DFT results

| crystal | space group | theory | result |
|---|---|---|---|
| La2SrZn9 | #166 | r2SCAN meta-GGA | magnitude of e²qQ/h at the La site 31.3 MHz; highest NQR transition frequency for La 6.71 MHz |
| B2InIr2 | #139 | r2SCAN meta-GGA | magnitude of e²qQ/h at the B site 1.26 MHz; highest NQR transition frequency for B 0.630 MHz |
| Ag5CaIn | #119 | r2SCAN meta-GGA | magnitude of e²qQ/h at the In site 65.4 MHz; highest NQR transition frequency for In 10.9 MHz |
| Au4CuGe3Sr2 | #115 | r2SCAN meta-GGA | magnitude of e²qQ/h at the Cu site 16.6 MHz; highest NQR transition frequency for Cu 8.30 MHz |